Calculated properties

## CsVBr3 (P6_3/mmc)
r²SCAN+U+rVV10 results
unit cell volume: 309.7 Å³
number of formula units Z: 2

## FeRuRh4 (Pmmm)
DFT (r2SCAN) results
volume of the conventional unit cell: 81.06 Å³
number of formula units Z: 1

## BiTeO (I4/mmm)
SG4 results
conventional cell volume (12 atoms): 276.9 Å³

## Ta3Mo5 (Imm2)
hybrid DFT (HSE06) results
volume of the conventional unit cell (16 atoms): 260.2 Å³

## Hf6CoIn2 (P-62m)
DFT (r2SCAN) results
unit cell volume (9 atoms): 186.8 Å³

## Ni31Ge5Si7 (P321)
DFT (PBEsol) results
unit-cell volume: 468.3 Å³
number of formula units Z: 1

## CsRbAuCl (F-43m)
DFT (r2SCAN) results
cell volume V (Z = 4): 568.2 Å³
volume per atom: 35.51 Å³

## Hg3Zn3Se5Te (P3m1)
DFT (LDA) results
unit cell volume (12 atoms): 306.4 Å³
volume per atom: 25.53 Å³

## Sr2OCl2 (Cmmm)
DFT (PBE) results
unit-cell volume: 245.9 Å³
number of formula units Z: 2

## CdSe (Fm-3m)
SevenNet-0 (machine-learned potential) results
volume of the unit cell (8 atoms): 190.7 Å³

## NaCaSbCl6 (P312)
DFT (PBEsol) results
volume of the unit cell: 247.6 Å³
number of formula units Z: 1

## Ti2InN (R-3m)
DFT (PBEsol) results
unit cell volume (hexagonal axes): 169.2 Å³
number of atoms in the cell: 12
volume per atom: 14.10 Å³

## Rb2ZrCl4Br2 (I4/m)
DFT (LDA) results
cell volume (Z = 2): 498.9 Å³

## HfZr2WF12 (R-3m)
DFT (PBEsol) results
unit-cell volume (hexagonal axes, Z = 3): 828.2 Å³

## ScInS2Te (Imm2)
PET-OMAD-S (machine-learned potential) results
unit cell volume: 614.8 Å³
number of formula units Z: 4

## Ta5MoCo4 (P4/mmm)
EAM (force field) results
volume of the conventional unit cell (10 atoms): 147.6 Å³
volume per atom: 14.76 Å³

## Mg2ScPd (F-43m)
DFT (PBEsol) results
cell volume V: 294.6 Å³
number of atoms in the cell: 16
volume per atom: 18.41 Å³

## MgRbCl3 (Pm-3m)
DFT (PBEsol) results
unit cell volume (Z = 1): 122.8 Å³
volume per atom: 24.55 Å³

## ZrSnTe4 (Cmmm)
DFT (r2SCAN) results
cell volume (Z = 2): 415.7 Å³

## HfCo4Pt (F-43m)
DFT (r2SCAN) results
unit cell volume (Z = 4): 310.3 Å³
volume per atom: 12.93 Å³

## HfAuAgZn (F-43m)
PET-OMat-S (machine-learned potential) results
unit cell volume: 283.0 Å³
number of atoms in the cell: 16
volume per atom: 17.69 Å³

## B2O3 (C2)
r²SCAN+rVV10 results
unit cell volume: 559.8 Å³
number of formula units Z: 12

## Sr2CdO3 (P-3m1)
LAK results
unit cell volume: 97.11 Å³
number of atoms in the cell: 6

## Mg2FeRh3S8 (R3m)
DFT (r2SCAN) results
unit cell volume (hexagonal axes): 769.4 Å³
number of formula units Z: 3
volume per atom: 18.32 Å³